CoGa2I8 (C2/m, monoclinic) by r²SCAN+U+rVV10 -> magnetization M 0.00 μB per atom
NaNp2F8 (P-1) by r2SCAN -> magnetization M 0.64 μB per atom
Cu2ZnIn2S5 (C2221) by r2SCAN -> magnetization M 0.00 μB per atom
LaNi2 (Fd-3m, cubic), constrained to the LaRh2 lattice by r²SCAN+rVV10 -> magnetization M 0.00 μB per atom
KNa2PuBr6 (R3) by r²SCAN+rVV10 -> magnetization M 0.50 μB per atom
Sc3Hf3BeGe2 (P-62m, hexagonal) by PBEsol -> magnetization M 0.00 μB per atom
Mg2ZrPt3 (P4/mmm, tetragonal) by r2SCAN -> magnetization M 0.00 μB per atom
ScIn(PO4)2 (C2/m, monoclinic) by HSE06 -> magnetization M 0.00 μB per atom
Ca2MnIr2 (C2/c, monoclinic) by r2SCAN -> magnetization M 0.06 μB per atom
BaTaIrO6 (P312, trigonal) by LDA -> magnetization M 0.21 μB per atom
ZrMn3 (P1, triclinic) by r2SCAN -> magnetization M 0.00 μB per atom
ScFeGe (P-62m, hexagonal) by r2SCAN -> magnetization M 0.00 μB per atom
PtMn (P4/mmm, tetragonal), uniaxial [100] strain of +2.25% by MS-PBEl -> magnetization M 0.00 μB per atom
SrFe2O6 (P63/mcm), on the lattice of SrRu2O6 by HSE06 -> magnetization M 0.67 μB per atom
Mn2GeI6 (P-31m, trigonal), 2D form, 1 monolayer by HSE06 (remark: not the ground state) -> magnetization M 1.11 μB per atom
CaCuRhO4 (Imma, orthorhombic) by r2SCAN -> magnetization M 0.00 μB per atom
KFePt3O8 (Cm) by r2SCAN -> magnetization M 0.00 μB per atom
Sc2Mn4SiGeC2 (Amm2) by v2-sregTM -> magnetization M 0.58 μB per atom
CdVF6 (Fm-3m), spins alternating (001) planes by HSE06 -> magnetization M 0.00 μB per atom
Ba2PaWO6 (Fm-3m) by r²SCAN+U -> magnetization M 0.00 μB per atom
Sc6Co5Al (Immm, orthorhombic) by r2SCAN -> magnetization M 0.21 μB per atom
Li4Ni3Ti3Sb2O16 (P1, triclinic) by r²SCAN+U (remark: the magnetic order is undecided) -> magnetization M 0.07 μB per atom
Zr3B4S (R-3m) by r2SCAN -> magnetization M 0.00 μB per atom
ZrTi3Zn4 (P4/mmm, tetragonal) by r2SCAN -> magnetization M 0.00 μB per atom